First-principles data

With r2SCAN, we obtain for BaCMn (P4/nmm, tetragonal) a magnetisation μ_0M computed with the r²SCAN functional of 0.00 T. With r2SCAN, we obtain for ThHf2Fe9 (R3m) a magnetisation μ_0M computed with the r²SCAN functional of 1.29 T, a magnetocrystalline anisotropy field from self-consistent r2SCAN calculations of 15.4 T, an upper bound on (BH)_max from self-consistent r2SCAN of 329 kJ/m³ and a hardness parameter κ from self-consistent r2SCAN calculations of 2.45.